Crystal; Space group; Method; Result
tetragonal SnLa2N2Se2; I4/mmm, tetragonal; DFT-r2SCAN; conventional cell volume (Z = 2) 280.5 Å³
rhombohedral Cr2S3O12; R-3, rhombohedral; DFT (LDA); unit cell volume (hexagonal axes, 102 atoms) 1212 Å³
LaCuGa; P-62m; DFT-PBEsol; "cell volume V (Z = 3) 179.5 Å³; volume per atom 19.94 Å³"
orthorhombic ZrGeTe4; Cmc21, orthorhombic; r2SCAN+D4; unit cell volume (24 atoms) 729.4 Å³
orthorhombic InKH2; Cmcm, orthorhombic; DFT (LDA); "cell volume (16 atoms) 311.3 Å³; volume per atom 19.46 Å³"
monoclinic SnAu3Sc4; C2/m, monoclinic; DFT-r2SCAN; unit cell volume (Z = 2) 327.0 Å³
orthorhombic Cu5Pd6Y; Cmmm, orthorhombic; DFT-r2SCAN; "volume of the unit cell (24 atoms) 345.4 Å³; volume per atom 14.39 Å³"
tetragonal Zn2CdP2; P-42m, tetragonal; DFT-PBEsol; conventional cell volume (10 atoms) 194.4 Å³
AgPbMn2Cl8; P-1; r2SCAN+U+rVV10; cell volume (Z = 1) 292.0 Å³
monoclinic Pb2SiGe3; Cm, monoclinic; DFT (LDA); "cell volume 311.3 Å³; number of atoms in the cell 12"
triclinic V2PdS4; P-1, triclinic; DFT-r2SCAN; "volume of the conventional unit cell 121.2 Å³; number of formula units Z 1"
rhombohedral AlTiO3; R-3, rhombohedral; SevenNet-0 (machine-learned potential); unit-cell volume (hexagonal axes, 30 atoms) 291.2 Å³
monoclinic MoVSi4; C2/m, monoclinic; DFT-r2SCAN; "unit cell volume 155.6 Å³; number of formula units Z 2; volume per atom 12.97 Å³"
monoclinic BiDyTl2Se4; P2/m, monoclinic; r2SCAN+rVV10; "cell volume V (Z = 1) 232.1 Å³; volume per atom 29.01 Å³"
tetragonal CdAuY; P4/mmm, tetragonal; DFT-PBEsol; unit cell volume (Z = 2) 129.1 Å³
monoclinic CaBrCl; P21/c, monoclinic; DFT-PBE; unit cell volume (12 atoms) 355.1 Å³